DFT-r2SCAN run on Heusler Ni2ZrGa (Fm-3m) finished: ħω_p (intraband, unscreened) = 4.25 eV, lowest plasmon energy ħω_pl = 16.05 eV, opaque-surface solar absorptance α_sol = 48 %, luminous transmittance of a 10 nm thick film = 29 %, mean imaginary dielectric constant ε₂ due to interband transitions at wavelengths of 800 to 2500 nm = 27
DFT-r2SCAN run on orthorhombic La2Ir2Au (Immm, no. 71) finished: ħω_p (intraband, unscreened) = 3.73 eV, minimum unscreened ħω_p over polarizations = 3.37 eV, lowest plasmon energy ħω_pl = 12.69 eV, opaque-surface solar absorptance α_sol = 48 %, luminous transmittance of a 10 nm thick film = 28 %, spectral extent of optical hyperbolicity = 0.00 eV
DFT-r2SCAN run on orthorhombic Co4RhIr (Immm, no. 71) finished: ħω_p (intraband, unscreened) = 5.16 eV, minimum unscreened ħω_p over polarizations = 4.59 eV, −Re(ε)/Im(ε) at a wavelength of 633 nm = 0.22, opaque-surface solar absorptance α_sol = 33 %, luminous transmittance of a 10 nm thick film = 12 %, spectral extent of optical hyperbolicity = 0.00 eV
DFT-r2SCAN run on orthorhombic La2Cu4Al5 (Fmmm, no. 69) finished: ħω_p (intraband, unscreened) = 3.25 eV, minimum unscreened ħω_p over polarizations = 2.73 eV, lowest plasmon energy ħω_pl = 13.42 eV, −Re(ε)/Im(ε) at a wavelength of 633 nm = 0.03, opaque-surface solar absorptance α_sol = 41 %, luminous transmittance of a 10 nm thick film = 18 %
DFT-r2SCAN run on orthorhombic La2Au5Si3 (Ibam, no. 72) finished: ħω_p (intraband, unscreened) = 3.52 eV, minimum unscreened ħω_p over polarizations = 3.41 eV, lowest plasmon energy ħω_pl = 12.71 eV, −Re(ε)/Im(ε) at a wavelength of 633 nm = 0.03, opaque-surface solar absorptance α_sol = 41 %, luminous transmittance of a 10 nm thick film = 31 %
DFT-r2SCAN run on Ti2ZnN (R-3m) finished: ħω_p (intraband, unscreened) = 3.83 eV, minimum unscreened ħω_p over polarizations = 3.55 eV, lowest plasmon energy ħω_pl = 14.33 eV, −Re(ε)/Im(ε) at a wavelength of 633 nm = 0.04, opaque-surface solar absorptance α_sol = 45 %, luminous transmittance of a 10 nm thick film = 25 %
DFT-r2SCAN run on Ba2Rh5Si4 (Fmmm) finished: ħω_p (intraband, unscreened) = 3.13 eV, minimum unscreened ħω_p over polarizations = 2.02 eV, lowest plasmon energy ħω_pl = 12.32 eV, opaque-surface solar absorptance α_sol = 48 %, luminous transmittance of a 10 nm thick film = 38 %, spectral extent of optical hyperbolicity = 0.00 eV
DFT-r2SCAN run on hexagonal Ca2MgIn6 (P6/mmm, no. 191) finished: ħω_p (intraband, unscreened) = 5.94 eV, minimum unscreened ħω_p over polarizations = 5.48 eV, lowest plasmon energy ħω_pl = 11.46 eV, −Re(ε)/Im(ε) at a wavelength of 633 nm = 0.76, opaque-surface solar absorptance α_sol = 24 %, luminous transmittance of a 10 nm thick film = 21 %
DFT-r2SCAN run on tetragonal Zr4TiCo (P4/mcc, no. 124) finished: ħω_p (intraband, unscreened) = 1.94 eV, minimum unscreened ħω_p over polarizations = 1.84 eV, lowest plasmon energy ħω_pl = 16.86 eV, −Re(ε)/Im(ε) at a wavelength of 633 nm = 0.14, opaque-surface solar absorptance α_sol = 37 %, luminous transmittance of a 10 nm thick film = 21 %
DFT-r2SCAN run on tetragonal Sc3Pd2Zn (P4/mmm, no. 123) finished: ħω_p (intraband, unscreened) = 4.90 eV, minimum unscreened ħω_p over polarizations = 3.41 eV, lowest plasmon energy ħω_pl = 12.17 eV, −Re(ε)/Im(ε) at a wavelength of 633 nm = 0.67, opaque-surface solar absorptance α_sol = 40 %, luminous transmittance of a 10 nm thick film = 51 %
r2SCAN+rVV10 run on tetragonal Sr2Sc2Bi2P (I4/mmm, no. 139) finished: ħω_p (intraband, unscreened) = 2.15 eV, minimum unscreened ħω_p over polarizations = 0.99 eV, lowest plasmon energy ħω_pl = 13.07 eV, opaque-surface solar absorptance α_sol = 62 %, luminous transmittance of a 10 nm thick film = 36 %, spectral extent of optical hyperbolicity = 0.00 eV
DFT-r2SCAN run on tetragonal NbRh4Ga5 (P4/mmm, no. 123) finished: ħω_p (intraband, unscreened) = 3.92 eV, minimum unscreened ħω_p over polarizations = 3.62 eV, lowest plasmon energy ħω_pl = 19.07 eV, −Re(ε)/Im(ε) at a wavelength of 633 nm = 0.04, opaque-surface solar absorptance α_sol = 43 %, luminous transmittance of a 10 nm thick film = 27 %
DFT-r2SCAN run on orthorhombic Sr3Cu8Zn3 (Immm, no. 71) finished: ħω_p (intraband, unscreened) = 4.35 eV, minimum unscreened ħω_p over polarizations = 2.52 eV, lowest plasmon energy ħω_pl = 10.57 eV, −Re(ε)/Im(ε) at a wavelength of 633 nm = 1.2, opaque-surface solar absorptance α_sol = 29 %, luminous transmittance of a 10 nm thick film = 40 %
DFT-r2SCAN run on cubic CaPd3Rh4O12 (Im-3, no. 204) finished: ħω_p (intraband, unscreened) = 1.52 eV, opaque-surface solar absorptance α_sol = 65 %, luminous transmittance of a 10 nm thick film = 43 %, mean imaginary dielectric constant ε₂ due to interband transitions at wavelengths of 800 to 2500 nm = 7.7
DFT-r2SCAN run on orthorhombic Rh2Be7 (Cmcm, no. 63) finished: ħω_p (intraband, unscreened) = 4.90 eV, minimum unscreened ħω_p over polarizations = 3.65 eV, lowest plasmon energy ħω_pl = 21.59 eV, −Re(ε)/Im(ε) at a wavelength of 633 nm = 0.19, opaque-surface solar absorptance α_sol = 39 %, luminous transmittance of a 10 nm thick film = 27 %
DFT-r2SCAN run on tetragonal Fe2NiCu (P4mm, no. 99) finished: ħω_p (intraband, unscreened) = 6.28 eV, minimum unscreened ħω_p over polarizations = 5.95 eV, lowest plasmon energy ħω_pl = 11.46 eV, −Re(ε)/Im(ε) at a wavelength of 633 nm = 0.50, opaque-surface solar absorptance α_sol = 33 %, luminous transmittance of a 10 nm thick film = 24 %
r2SCAN+rVV10 run on tetragonal Ta3S2 (I4/mmm, no. 139) finished: ħω_p (intraband, unscreened) = 4.69 eV, minimum unscreened ħω_p over polarizations = 1.99 eV, lowest plasmon energy ħω_pl = 22.78 eV, −Re(ε)/Im(ε) at a wavelength of 633 nm = 0.30, opaque-surface solar absorptance α_sol = 41 %, luminous transmittance of a 10 nm thick film = 31 %
DFT-r2SCAN run on rhombohedral Hf5In2C3 (R-3m, no. 166) finished: ħω_p (intraband, unscreened) = 3.80 eV, minimum unscreened ħω_p over polarizations = 1.48 eV, lowest plasmon energy ħω_pl = 15.73 eV, opaque-surface solar absorptance α_sol = 48 %, luminous transmittance of a 10 nm thick film = 26 %, spectral extent of optical hyperbolicity = 0.00 eV
DFT-r2SCAN run on tetragonal Hf3ZrRh2 (P4/mmm, no. 123) finished: ħω_p (intraband, unscreened) = 4.20 eV, minimum unscreened ħω_p over polarizations = 3.05 eV, lowest plasmon energy ħω_pl = 13.08 eV, −Re(ε)/Im(ε) at a wavelength of 633 nm = 0.36, opaque-surface solar absorptance α_sol = 38 %, luminous transmittance of a 10 nm thick film = 26 %
DFT-r2SCAN run on hexagonal Ta6NiSn2 (P-62m, no. 189) finished: ħω_p (intraband, unscreened) = 2.51 eV, minimum unscreened ħω_p over polarizations = 1.98 eV, lowest plasmon energy ħω_pl = 19.45 eV, opaque-surface solar absorptance α_sol = 44 %, luminous transmittance of a 10 nm thick film = 19 %, spectral extent of optical hyperbolicity = 0.00 eV
DFT-r2SCAN run on hexagonal Mg6CuIn2 (P-62m, no. 189) finished: ħω_p (intraband, unscreened) = 5.67 eV, minimum unscreened ħω_p over polarizations = 5.10 eV, lowest plasmon energy ħω_pl = 11.39 eV, −Re(ε)/Im(ε) at a wavelength of 633 nm = 1.1, opaque-surface solar absorptance α_sol = 21 %, luminous transmittance of a 10 nm thick film = 16 %
DFT-r2SCAN run on hexagonal BaSi3 (P63/mmc, no. 194) finished: ħω_p (intraband, unscreened) = 6.02 eV, minimum unscreened ħω_p over polarizations = 2.77 eV, lowest plasmon energy ħω_pl = 12.31 eV, opaque-surface solar absorptance α_sol = 48 %, spectral extent of optical hyperbolicity = 0.89 eV
DFT-r2SCAN run on tetragonal ScFeCoP2 (I-4m2, no. 119) finished: ħω_p (intraband, unscreened) = 3.76 eV, minimum unscreened ħω_p over polarizations = 3.23 eV, lowest plasmon energy ħω_pl = 20.17 eV, opaque-surface solar absorptance α_sol = 47 %, luminous transmittance of a 10 nm thick film = 27 %, spectral extent of optical hyperbolicity = 0.00 eV
DFT-r2SCAN run on Ba3LaB24 (P4/mmm) finished: ħω_p (intraband, unscreened) = 2.79 eV, minimum unscreened ħω_p over polarizations = 1.68 eV, lowest plasmon energy ħω_pl = 1.07 eV, above-plasmon transparency window width = 0.93 eV, opaque-surface solar absorptance α_sol = 69 %, luminous transmittance of a 10 nm thick film = 62 %
DFT-r2SCAN run on rhombohedral Sc8Si3Te4S (R-3m, no. 166) finished: ħω_p (intraband, unscreened) = 3.09 eV, minimum unscreened ħω_p over polarizations = 2.45 eV, lowest plasmon energy ħω_pl = 16.62 eV, opaque-surface solar absorptance α_sol = 59 %, luminous transmittance of a 10 nm thick film = 39 %, spectral extent of optical hyperbolicity = 0.02 eV
DFT-r2SCAN run on orthorhombic Mg4ZnGa2 (Cmcm, no. 63) finished: ħω_p (intraband, unscreened) = 5.50 eV, minimum unscreened ħω_p over polarizations = 5.10 eV, lowest plasmon energy ħω_pl = 12.57 eV, −Re(ε)/Im(ε) at a wavelength of 633 nm = 0.88, opaque-surface solar absorptance α_sol = 21 %, luminous transmittance of a 10 nm thick film = 13 %
DFT-r2SCAN run on tetragonal Nb2Cr (I4/mmm, no. 139) finished: ħω_p (intraband, unscreened) = 6.43 eV, minimum unscreened ħω_p over polarizations = 5.19 eV, lowest plasmon energy ħω_pl = 10.89 eV, −Re(ε)/Im(ε) at a wavelength of 633 nm = 0.01, opaque-surface solar absorptance α_sol = 34 %, luminous transmittance of a 10 nm thick film = 13 %
DFT-r2SCAN run on monoclinic MgAg2Ga2 (C2/m, no. 12) finished: ħω_p (intraband, unscreened) = 7.38 eV, minimum unscreened ħω_p over polarizations = 6.36 eV, lowest plasmon energy ħω_pl = 10.93 eV, −Re(ε)/Im(ε) at a wavelength of 633 nm = 0.90, opaque-surface solar absorptance α_sol = 21 %, luminous transmittance of a 10 nm thick film = 18 %
DFT-r2SCAN run on monoclinic Pd2PtCu2Au2 (C2/m, no. 12) finished: ħω_p (intraband, unscreened) = 4.25 eV, minimum unscreened ħω_p over polarizations = 4.14 eV, −Re(ε)/Im(ε) at a wavelength of 633 nm = 0.59, opaque-surface solar absorptance α_sol = 32 %, luminous transmittance of a 10 nm thick film = 26 %, spectral extent of optical hyperbolicity = 0.00 eV
DFT-r2SCAN run on tetragonal Ag4InGa4 (P42/nmc, no. 137) finished: ħω_p (intraband, unscreened) = 5.79 eV, minimum unscreened ħω_p over polarizations = 4.81 eV, lowest plasmon energy ħω_pl = 11.08 eV, −Re(ε)/Im(ε) at a wavelength of 633 nm = 0.79, opaque-surface solar absorptance α_sol = 24 %, luminous transmittance of a 10 nm thick film = 16 %
DFT-r2SCAN run on Pd4CuZn3 (I4/mmm) finished: ħω_p (intraband, unscreened) = 6.22 eV, minimum unscreened ħω_p over polarizations = 5.67 eV, −Re(ε)/Im(ε) at a wavelength of 633 nm = 0.47, opaque-surface solar absorptance α_sol = 34 %, luminous transmittance of a 10 nm thick film = 32 %, spectral extent of optical hyperbolicity = 0.00 eV
r2SCAN+rVV10 run on monoclinic Ca2Y3Se6 (C2/m, no. 12) finished: ħω_p (intraband, unscreened) = 2.82 eV, minimum unscreened ħω_p over polarizations = 2.58 eV, lowest plasmon energy ħω_pl = 1.19 eV, onset of interband transitions = 3.09 eV, above-plasmon transparency window width = 1.89 eV, opaque-surface solar absorptance α_sol = 74 %